At the rev-vdW-DF2 level, Pb2HfTiO6 (I4mm) shows a volume of the conventional unit cell of 269.0 Å³ and a number of atoms in the cell of 20.

According to AM05, LaRu₄Sb₁₂ (Im3̄) has a volume of the conventional unit cell (Z = 2) of 793.6 Å³.

According to PBE+U, Eu2CoAu8 (P4/mmm) has a volume of the conventional unit cell of 247.8 Å³ and a number of atoms in the cell of 11.

At the PBE level, Mn3Co3As2S (P-62m) shows a volume of the conventional unit cell of 110.1 Å³, a number of formula units Z of 1 and a volume per atom of 12.23 Å³.

According to PET-OMat-S (machine-learned potential), MgY2Sc (P4mm) has a volume of the conventional unit cell of 112.2 Å³, a number of formula units Z of 1 and a volume per atom of 28.05 Å³.

At the PBE level, MgNiC (P6₂22) shows a volume of the conventional unit cell (18 atoms) of 196.4 Å³.

At the r2SCAN0 level, GaAl₂N₃ (P6₃mc) shows a volume of the conventional unit cell of 126.7 Å³, a number of atoms in the cell of 12 and a volume per atom of 10.56 Å³.

According to r2SCAN+rVV10, K₂CuCrS₄ (Fddd) has a volume of the conventional unit cell of 1507 Å³, a number of atoms in the cell of 64 and a volume per atom of 23.55 Å³.

At the PET-MAD-S 1.6 (machine-learned potential) level, BaCuP (P6₃/mmc) shows a volume of the conventional unit cell (Z = 2) of 139.7 Å³.

According to r2SCAN, Fe6Ga (R-3m) has a volume of the conventional unit cell (hexagonal axes) of 250.3 Å³, a number of formula units Z of 3 and a volume per atom of 11.92 Å³.

According to PBE+D3, spinel manganese thiochromite (remark: D3 may have made this false) has a volume of the conventional unit cell of 992.9 Å³ and a number of atoms in the cell of 56.

At the HSE06+D3 level, HgGa₂SeS₃ (P1) shows a volume of the conventional unit cell (Z = 1) of 157.8 Å³.

At the PET-MAD-S 1.6+D3(BJ) (machine-learned potential) level, Mg3STe2 (I-4m2) shows a volume of the conventional unit cell of 348.8 Å³ and a number of atoms in the cell of 12.

According to LDA, hafnium monosilicide (HfSi) (Cmmm) has a volume of the conventional unit cell of 66.02 Å³ and a number of formula units Z of 2.

At the r2SCAN level, Ac₃ScRh₂O₉ (P3̄m1) shows a volume of the conventional unit cell of 196.8 Å³ and a number of atoms in the cell of 15.

According to r2SCAN, VMo₂C₂ (Cmc2₁) has a volume of the conventional unit cell of 668.4 Å³ and a number of atoms in the cell of 60.

At the PBE level, monoclinic silver orthovanadate shows a volume of the conventional unit cell (32 atoms) of 491.8 Å³ and a volume per atom of 15.37 Å³.

At the LDA level, AlB3N4 (Imm2) shows a volume of the conventional unit cell (Z = 2) of 160.3 Å³ and a volume per atom of 10.02 Å³.

At the PET-OMat-S (machine-learned potential) level, Nb₄GaGeC₂ (P6̄m2) shows a volume of the conventional unit cell of 117.4 Å³ and a number of atoms in the cell of 8.

According to r2SCAN+SOC, Mo4AlSnC2 (P-6m2) has a volume of the conventional unit cell of 112.1 Å³ and a number of formula units Z of 1.

According to r2SCAN, Ba₃PtAu₂ (Cmmm) has a volume of the conventional unit cell of 727.0 Å³, a number of formula units Z of 4 and a volume per atom of 30.29 Å³.

At the PET-OMAD-S (machine-learned potential) level, Hg₂Zn₄S₃Te₃ (P3m1) shows a volume of the conventional unit cell of 305.4 Å³, a number of formula units Z of 1 and a volume per atom of 25.45 Å³.

According to r2SCAN, pyrite-type platinum diarsenide has a volume of the conventional unit cell (12 atoms) of 216.9 Å³ and a volume per atom of 18.07 Å³.

At the PET-OMat-S (machine-learned potential) level, YScAg₄ (Cmmm) shows a volume of the conventional unit cell of 244.3 Å³ and a number of formula units Z of 2.